According to DFT-r2SCAN, TiCo4Zn (F-43m) has a density of 7.90 g/cm³. At the DFT-r2SCAN level, TiCoRuAl (F-43m) shows a density of 7.53 g/cm³, an energy above competing phases of -24 meV/atom and a cohesive energy of 5.57 eV/atom. According to r2SCAN+rVV10, HfPt2Se5Te (No. 8) has a density of 8.259 g/cm³, a mean distance to the nearest neighbour of 2.545 Å, a lattice constant a of 6.378 Å, a lattice constant b of 11.07 Å, a lattice constant c of 6.532 Å and a β of the conventional cell of 107.9 °. According to DFT-r2SCAN, CdInAlS4 (No. 82) has a density of 3.75 g/cm³, an energy above competing phases of 23 meV/atom and a cohesive energy of 3.66 eV/atom. According to DFT-r2SCAN, MgRe2N4 (No. 35) has a density of 9.88 g/cm³ and a cohesive energy of 5.67 eV/atom. According to r2SCAN+rVV10, amorphous La73Hf27 oxide (remark: a learned potential made the glass) has a density of 6.96 g/cm³. At the DFT-r2SCAN level, CuHf2O5 (P1) shows a density of 9.35 g/cm³, an energy above competing phases of 60 meV/atom and a cohesive energy of 6.84 eV/atom. According to DFT-PBEsol, Y2MnAl3 (No. 166) has a density of 4.53 g/cm³, an energy above competing phases of 37 meV/atom and a states at Fermi level of 0.65 per eV per atom. According to r2SCAN+rVV10, CsRu(CN)3 (No. 217) has a density of 3.70 g/cm³, an energy above competing phases of -47 meV/atom and a cohesive energy of 5.90 eV/atom. According to r2SCAN+rVV10, LiInSiS4 (No. 74) has a density of 3.48 g/cm³, an energy above competing phases of 120 meV/atom and a cohesive energy of 3.91 eV/atom. At the r2SCAN+rVV10 level, GdPb3 (No. 221) shows a density of 11.47 g/cm³, an energy above competing phases of 3 meV/atom, a cohesive energy of 3.80 eV/atom and a states at Fermi level of 0.67 per eV per atom. At the DFT-r2SCAN level, La3Pd6Ga2 (No. 229) shows a density of 8.89 g/cm³, an energy above competing phases of 47 meV/atom, a cohesive energy of 4.67 eV/atom and a states at Fermi level of 0.64 per eV per atom. According to vdW-DF3-opt2, Si39P2Se40S39 (No. 1) has a density of 3.14 g/cm³ and an energy above competing phases of 16 meV/atom. At the DFT-r2SCAN level, amorphous Fe59Co21Hf20 (remark: a learned potential made the glass) shows a density of 9.918 g/cm³, a mean coordination of 12.44, a mean bond length of 2.680 Å and a formation energy of -0.006 eV/atom. According to r2SCAN+U, ordered Cu2Br0.5Cl2.5 (No. 59) has a density of 4.00 g/cm³. At the r2SCAN+rVV10 level, ZrRu2O7 (No. 14) shows a density of 6.17 g/cm³, an energy above competing phases of 43 meV/atom and a cohesive energy of 5.78 eV/atom. According to r2SCAN+rVV10, amorphous gallium-arsenic-selenium (17 at.% Ga, 48 at.% As and 35 at.% Se) (remark: a learned potential made the glass; the alloy has partly unmixed) has a density of 4.71 g/cm³. At the DFT-r2SCAN level, YGeTe3 (No. 14) shows a density of 5.68 g/cm³, an energy above competing phases of 67 meV/atom and a cohesive energy of 3.79 eV/atom. At the DFT-r2SCAN level, CoScS (F-43m) shows a density of 5.25 g/cm³, an energy above competing phases of 566 meV/atom and a cohesive energy of 4.73 eV/atom. According to DFT-r2SCAN, InW2N5 (No. 10) has a density of 7.30 g/cm³, an energy above competing phases of 105 meV/atom and a cohesive energy of 5.56 eV/atom. At the r2SCAN+rVV10 level, amorphous Al52Si48 oxide (remark: a learned potential made the glass) shows a density of 2.64 g/cm³. According to DFT-r2SCAN, AcC2 (No. 139) has a density of 7.30 g/cm³, a cohesive energy of 6.51 eV/atom and a states at Fermi level of 0.32 per eV per atom. According to DFT-r2SCAN, LuCuP2 (No. 129) has a density of 7.799 g/cm³, a mean distance to the nearest neighbour of 2.536 Å, a lattice constant a of 3.654 Å, a lattice constant c of 9.582 Å and a mean distance from the P site to its first shell of neighbours of 2.608 Å. According to DFT-r2SCAN, Ba2GeAs2 (P21/c) has a density of 5.18 g/cm³, an energy above competing phases of -15 meV/atom and a cohesive energy of 3.83 eV/atom. According to r2SCAN+rVV10, amorphous Ge15.4Ta15.4O69.2 (remark: a learned potential made the glass) has a density of 5.813 g/cm³, a Young's modulus of 75.646 GPa, a mean coordination of the cations of 4.859, a mean bond length of 1.867 Å and a formation energy of -2.409 eV/atom. At the r2SCAN+rVV10 level, In3Nb2O4 (No. 166) shows a density of 7.36 g/cm³, a cohesive energy of 5.49 eV/atom and a states at Fermi level of 0.221 per eV per atom. According to DFT-r2SCAN, ZrHf2TaN4 (P2/m) has a density of 12.43 g/cm³, a mean distance to the nearest neighbour of 2.236 Å, a lattice constant a of 5.510 Å, a lattice constant b of 3.187 Å, a lattice constant c of 5.526 Å and a β of the conventional cell of 109.4 °. At the r2SCAN+rVV10 level, amorphous Zn45In34Sn21 oxide (remark: a learned potential made the glass) shows a density of 6.40 g/cm³. In the lab, OsSb2 (Pnnm) shows a density of 11.45 g/cm³ (loellingite). According to r2SCAN+rVV10, marcasite-type OsSb2 has a density of 11.19 g/cm³, an energy above competing phases of -64 meV/atom and a cohesive energy of 4.79 eV/atom. At the DFT-r2SCAN level, ordered Al0.625Ga0.375N (No. 21) shows a density of 5.452 g/cm³, a mean distance to the nearest neighbour of 2.027 Å, a lattice constant a of 5.810 Å, a lattice constant b of 8.229 Å, a lattice constant c of 5.811 Å and a mean distance from the Al site to its 6 nearest neighbours of 2.042 Å. At the r2SCAN+rVV10 level, LiGdHfO4 (No. 62) shows a density of 7.51 g/cm³, an energy above competing phases of 11 meV/atom and a cohesive energy of 6.91 eV/atom. According to r2SCAN+rVV10, NiPtS2 (No. 127) has a density of 8.20 g/cm³, an energy above competing phases of 109 meV/atom and a cohesive energy of 4.70 eV/atom.